When Ga₂AlSb₃ [#156] is calculated with PET-MAD-S 1.6 (machine-learned potential), the volume of the unit cell (Z = 1) is 174.7 Å³.
When NaLiZrF₆ [#149] is calculated with GGA-PBEsol, the volume of the unit cell (Z = 1) is 112.7 Å³.